Simulation summary

Calculations on FeCoPtNi (Pmmm, #47) with EAM (force field) yield a unit-cell volume (4 atoms) of 46.91 Å³ and a volume per atom of 11.73 Å³.
With DFT-r2SCAN, we obtain for Ag5Pb2O6 (P3, #143) a unit-cell volume (Z = 1) of 198.6 Å³.